First-principles data

r2SCAN meta-GGA predicts that CaMg2Pt3 (space group #191) has a cell volume V (6 atoms) of 112.7 Å³ and a volume per atom of 18.78 Å³.
r2SCAN meta-GGA predicts that Ba2LuTaO6 (space group #225) has a cell volume V of 589.5 Å³ and a number of formula units Z of 4.